Simulation summary

trigonal BaGaSnH [P3m1, trigonal] by DFT (PBEsol) → V/N 23.3 Å3/atom
orthorhombic AgCuHgGeSe<sub>4</sub> [Ama2, orthorhombic] by DFT (PBEsol) → V/N 24.4 Å3/atom
tetragonal MgAl<sub>2</sub>Se<sub>2</sub>S<sub>2</sub> [P-4, tetragonal], 2 + 2 superlattice by hybrid DFT (HSE06) → V/N 23.8 Å3/atom
rhombohedral BaScB<sub>2</sub>O<sub>6</sub> [R-3, rhombohedral] by DFT (PBEsol) → V/N 12.9 Å3/atom
tetragonal PdCuAl<sub>2</sub> [P4/mmm, tetragonal] by r2SCAN+D3(BJ)-ATM → V/N 13.5 Å3/atom
Ga6P2As3Sb [P3m1] by GFN1-xTB (tight binding) → V/N 24.2 Å3/atom
monoclinic CaSn<sub>7</sub>(SCN)<sub>8</sub>F<sub>8</sub> [Cm, monoclinic] by r2SCAN+rVV10 → V/N 19.1 Å3/atom
CrRh4NiAl2 [P4/mmm] by DFT (r2SCAN) (remark: doubtful) → V/N 13.2 Å3/atom